Computed values

RhTeBr in No. 156 / r²SCAN+rVV10 / layer thickness between outermost nuclei: 2.95 Å / layer strain when freed: -0.2 % / layer spacing in the crystal: 6.24 Å / shortest contact between layers: 3.93 Å
Cu2ZrS3 in P21/m / r²SCAN+rVV10 / layer thickness between outermost nuclei: 3.17 Å / layer spacing in the crystal: 5.75 Å / shortest contact between layers: 3.55 Å
C5H4CdN2O5 in P21/c / r²SCAN+rVV10 / layer thickness between outermost nuclei: 6.08 Å / layer spacing in the crystal: 5.91 Å / shortest contact between layers: 1.68 Å